First-principles data

When Sc2CuGa3 [Pmm2] is calculated with r²SCAN, the volume of the conventional unit cell (Z = 1) is 102.1 Å³. When Pb2P2Se6 (lead hexaselenohypodiphosphate) [#148] is calculated with r²SCAN, the volume of the conventional unit cell (hexagonal axes) is 880.5 Å³ and the number of atoms in the cell is 30. We ran PET-MAD-S 1.6 (machine-learned potential) on ordered Hf0.25Ti0.75O2 [#8] and found that its volume of the conventional unit cell is 301.8 Å³ and its number of atoms in the cell is 24. When ScTaCl8 [#3] is calculated with LDA, the volume of the conventional unit cell is 232.5 Å³ and the number of formula units Z is 1.